Calculated properties

[r2SCAN, harmonic, at constant volume] CrB3 (R-3m, no. 166), element: Cr: harmonic heat capacity at 298 K by r2SCAN = 56.0 J/(mol K)
[PET-OMAD-S (machine-learned potential)] BaHfN2 (P4/nmm, no. 129): lowest optical phonon at the zone centre (negative if imaginary) = 59.61 cm⁻¹, mean linear thermal expansion coefficient at 300 K = 11.25 10⁻⁶/K, mean Grüneisen parameter at 300 K = 1.839, heat capacity at constant pressure at 300 K = 84.44 J/(mol K), entropy at 298.15 K = 113.60 J/(mol K)
[r²SCAN] Sr2PdF6 (Cmce, no. 64): vibrational entropy (50 K) = 20.7 J/(mol K), vibrational entropy (100 K) = 72.9 J/(mol K), vibrational entropy (200 K) = 171.9 J/(mol K), vibrational entropy (298 K) = 246.6 J/(mol K), vibrational entropy (600 K) = 392.4 J/(mol K), vibrational entropy (1000 K) = 504.9 J/(mol K)
[PBEsol+DMFT] ZrNiGe (Pnma, no. 62), +3% uniaxial strain along [100], other dimensions held: electronic heat capacity coefficient γ = 1.797 mJ/(mol K²)